Computed values

At the PET-OMat-S (machine-learned potential) level, BaSr2Cl6 (space group P-6, hexagonal) shows a unit-cell volume (Z = 1) of 247.1 Å³.

According to PET-OMat-S (machine-learned potential), LaAu4Sn (space group P6/mmm, hexagonal) has a unit-cell volume of 136.4 Å³ and a number of formula units Z of 1.